Ta2Nb2CN3 in P4/mmm
functional: DFT (r2SCAN)
unit cell volume: 86.59 Å³
number of atoms in the cell: 8